When LaPd2 in P6/mmm is calculated with GGA-PBE, the unit-cell volume (Z = 1) is 69.78 Å³.